First-principles data

We ran r2SCAN+U on RbNa₂NpCl₆ (R3) and found that its magnetic moment is 0.40 μ_B/atom.
We ran r2SCAN on ZnMoN2 (P63mc) and found that its magnetic moment is 0.00 μ_B/atom.
When Fe₆Zn₂C (P4/mmm) is calculated with r2SCAN, the magnetic moment is 1.64 μ_B/atom.
When ErMnIr₄ (F4̄3m) is calculated with HSE06 (remark: not the ground state), the magnetic moment is 1.33 μ_B/atom.